DFT results

r²SCAN run on Zn5AuLa6 [Immm, #71] finished: elastic modulus c11 = 92.3 GPa, elastic modulus c12 = 41.9 GPa, elastic modulus c13 = 25.5 GPa, elastic modulus c22 = 75.1 GPa, elastic modulus c23 = 41.0 GPa, elastic modulus c33 = 90.7 GPa